r2SCAN+rVV10 run on orthorhombic ZnCsO (space group No. 71) finished: effective mass of electrons along the crystallographic b axis = 0.62 mₑ, effective electron mass in the a direction = 2.4 mₑ, electron effective mass along [001] = 21 mₑ
r2SCAN+U run on monoclinic SnFe10Ba3O20 (space group No. 12) finished: electron effective mass at 2° from the c axis = 15 mₑ
r2SCAN+rVV10 run on CaCl2 (space group P42/mnm) finished: electron effective mass in the ab plane = 1.3 mₑ, electron effective mass along [001] = 0.64 mₑ
r²SCAN run on RbNiIO6 (space group P312) finished: electron effective mass in the ab plane = 3.4 mₑ, electron effective mass along [001] = 29 mₑ
r2SCAN+rVV10 run on monoclinic C10H10N6O (space group No. 15) finished: m_e* (5° from c*) = 2.2 mₑ, effective mass of electrons at an angle of 5° to the crystallographic a axis = 9.7 mₑ, effective mass of electrons along the crystallographic b axis = 22 mₑ
r²SCAN run on orthorhombic Rb2ZrO3 (rubidium zirconate) (space group No. 63) finished: effective electron mass in the a direction = 0.47 mₑ, electron effective mass along [001] = 0.47 mₑ, effective mass of electrons along the crystallographic b axis = 0.49 mₑ
r2SCAN+rVV10 run on NaCaBeCl5 (space group C2/c) finished: effective mass of electrons at an angle of 11° to the crystallographic a axis = 0.46 mₑ, effective mass of electrons along the crystallographic b axis = 0.48 mₑ, m_e* (11° from c*) = 0.51 mₑ
r²SCAN run on tetragonal Mg3Na4H10 (space group No. 139) finished: electron effective mass in the ab plane = 0.39 mₑ
r2SCAN+rVV10 run on rhombohedral As2Se2S (space group No. 166) finished: electron effective mass in the ab plane = 0.14 mₑ, electron effective mass along [001] = 0.50 mₑ
r2SCAN+U run on monoclinic Fe4Mn2BaO11 (space group No. 9) finished: effective mass of electrons along the crystallographic b axis = 3.7 mₑ, effective mass of electrons at an angle of 12° to the crystallographic a axis = 5.0 mₑ, m_e* (12° from c*) = 22 mₑ
r²SCAN run on monoclinic Be2Ge2AsP3 (space group No. 5) finished: electron effective mass at 9° from the c axis = 0.31 mₑ, effective mass of electrons along the crystallographic b axis = 0.36 mₑ, conduction-band effective mass 9° off the bc-plane normal = 0.92 mₑ
r²SCAN run on zircon-type terbium vanadate finished: electron effective mass in the ab plane = 1.4 mₑ, electron effective mass along [001] = 0.99 mₑ
r²SCAN run on monoclinic AgInH2P2O8 (space group No. 14) finished: effective mass of electrons along the ab-plane normal = 0.45 mₑ, effective mass of electrons along the crystallographic b axis = 0.51 mₑ, effective electron mass in the a direction = 0.52 mₑ
r2SCAN+rVV10 run on tetragonal SrGe2As2 (space group No. 105) finished: electron effective mass in the ab plane = 0.28 mₑ, electron effective mass along [001] = 1.0 mₑ
r2SCAN+rVV10 run on triclinic C19H11N3 (space group No. 2) finished: m_e* at 24° from [1−1−1] = 12 mₑ, electron effective mass at 19° from the c axis = 36 mₑ
r²SCAN run on barytocalcite barium calcium carbonate finished: effective mass of electrons along the crystallographic b axis = 1.1 mₑ, electron effective mass at 24° from the c axis = 1.4 mₑ, conduction-band effective mass 24° off the bc-plane normal = 5.1 mₑ
r2SCAN+rVV10 run on IrTe2Cl (space group R3m) finished: electron effective mass in the ab plane = 0.82 mₑ, electron effective mass along [001] = 5.3 mₑ
r²SCAN run on monoclinic Ca3Si2As4 (space group No. 14) finished: conduction-band effective mass 14° off the bc-plane normal = 0.32 mₑ, electron effective mass at 14° from the c axis = 0.63 mₑ, effective mass of electrons along the crystallographic b axis = 1.1 mₑ
r2SCAN+rVV10 run on tetragonal AuTl5Cl4 (space group No. 87) finished: electron effective mass in the ab plane = 7.3 mₑ, electron effective mass along [001] = 0.057 mₑ
r2SCAN+rVV10 run on rhombohedral Sm3CeCs4S8 (space group No. 166) finished: electron effective mass in the ab plane = 0.52 mₑ, electron effective mass along [001] = 0.63 mₑ
r²SCAN run on tetragonal Ag2RbPO4 (space group No. 121) finished: electron effective mass in the ab plane = 0.39 mₑ, electron effective mass along [001] = 0.47 mₑ
r²SCAN run on orthorhombic BaNH11B2 (space group No. 62) finished: effective mass of electrons along the crystallographic b axis = 2.0 mₑ, electron effective mass along [001] = 2.0 mₑ, effective electron mass in the a direction = 2.4 mₑ
r2SCAN+rVV10 run on orthorhombic Sn2Na2KBr7 (space group No. 44) finished: effective electron mass in the a direction = 0.12 mₑ, electron effective mass along [001] = 0.39 mₑ, effective mass of electrons along the crystallographic b axis = 5.3 mₑ
r2SCAN+rVV10 run on C12H12N2O4 (space group Cc) finished: effective electron mass in the a direction = 11 mₑ